## cesium terbium fluoride (Cs3TbF6) (space group Fm-3m, No. 225)
DFT (r2SCAN) results
remark: has imaginary modes; without LO-TO splitting
highest phonon wavenumber at q = 0 (without LO–TO splitting): 500 cm⁻¹

## La-Ag-Ga compound LaAgGa (space group P-6m2, No. 187)
DFT (r2SCAN) results
resistivity–mean free path product along the worst axis: 29.3 ×10⁻¹⁶ Ω m²

## lanthanum nickel silicide (La2NiSi3) (space group P6/mmm, No. 191)
DFT (r2SCAN) results
5d orbital population per La atom (occupied states): 2.2
occupied La 5d band centre relative to E_F: -2.35 eV
4f orbital population per La atom (occupied states): 0.2
occupied La 4f band centre relative to E_F: -1.75 eV
3d orbital population per Ni atom (occupied states): 8.9
occupied Ni 3d band centre relative to E_F: -1.92 eV

## film of BaMoO3(110) on monoclinic gallium oxide (100)
r2SCAN+rVV10 with HSE06 band edges results
remark: this method failed a lab check: a barrier's change between two metals on one substrate
Schottky barrier to the conduction band: 0.49 eV
Schottky barrier to the valence band: 3.67 eV